First-principles data

Within r2SCAN + SOC, Ni3Pt2 (P21/m, monoclinic) is found to have a magnetocrystalline anisotropy K of 1.76 MJ/m³, a magnetocrystalline energy of 0.24 meV per magnetic atom, a μ₀H_a of 8.2 T, a dimensionless magnetic hardness (κ) of 2.76, an upper bound on (BH)_max of 58 kJ/m³ and a spin magnetisation of 0.54 T.
PbSb2O6-type manganese antimonate was studied in r2SCAN + SOC, where its magnetocrystalline anisotropy K equals -0.15 MJ/m³ and its magnetocrystalline energy equals -0.11 meV per magnetic atom.
Within r2SCAN + SOC, VSe2 (P63/mmc) is found to have a magnetocrystalline anisotropy K of -1.02 MJ/m³ and a magnetocrystalline energy of -0.39 meV per magnetic atom.
Within r2SCAN + SOC, TaFeNi2 (P4/mmm) is found to have a magnetocrystalline anisotropy K of -1.76 MJ/m³, a magnetocrystalline energy of -0.54 meV per magnetic atom and a spin magnetisation of 0.22 T.
Ca2MnAs2 (Cmc21, orthorhombic) was studied in r2SCAN + SOC, where its magnetocrystalline anisotropy K equals 0.065 MJ/m³ and its magnetocrystalline energy equals 0.050 meV per magnetic atom.
Fe13Ni3 (Amm2, orthorhombic) was studied in r2SCAN + SOC, where its magnetocrystalline anisotropy K equals 0.095 MJ/m³, its magnetocrystalline energy equals 0.0069 meV per magnetic atom and its spin magnetisation equals 2.40 T.
Within r2SCAN + SOC, CrTiSnO6 (P42nm, tetragonal) is found to have a magnetocrystalline anisotropy K of 0.084 MJ/m³, a magnetocrystalline energy of 0.050 meV per magnetic atom, a μ₀H_a of 0.87 T, a dimensionless magnetic hardness (κ) of 1.34, an upper bound on (BH)_max of 12 kJ/m³ and a spin magnetisation of 0.24 T.
Within r2SCAN + SOC, Ni2Pt (C2/m) is found to have a magnetocrystalline anisotropy K of 4.54 MJ/m³, a magnetocrystalline energy of 0.53 meV per magnetic atom, a μ₀H_a of 18 T, a dimensionless magnetic hardness (κ) of 3.77, an upper bound on (BH)_max of 80 kJ/m³ and a spin magnetisation of 0.63 T.
Ag2MnAlTe4 (I-4, tetragonal) was studied in r2SCAN + SOC, where its magnetocrystalline anisotropy K equals -0.62 MJ/m³, its magnetocrystalline energy equals -0.94 meV per magnetic atom and its spin magnetisation equals 0.19 T.
VNi14Al (P4/mmm, tetragonal) was studied in r2SCAN + SOC, where its magnetocrystalline anisotropy K equals 0.34 MJ/m³, its magnetocrystalline energy equals 0.028 meV per magnetic atom, its μ₀H_a equals 1.9 T, its dimensionless magnetic hardness (κ) equals 1.50, its upper bound on (BH)_max equals 38 kJ/m³ and its spin magnetisation equals 0.44 T.
Within r2SCAN + SOC, MnPdTe3 (Pm, monoclinic) is found to have a magnetocrystalline anisotropy K of 1.34 MJ/m³, a μ₀H_a of 11 T, a dimensionless magnetic hardness (κ) of 4.22, an upper bound on (BH)_max of 19 kJ/m³ and a spin magnetisation of 0.31 T.
Within r2SCAN + SOC, Zr2FeIr9 (P4/mmm, tetragonal) is found to have a magnetocrystalline anisotropy K of -3.25 MJ/m³, a magnetocrystalline energy of -3.6 meV per magnetic atom and a spin magnetisation of 0.20 T.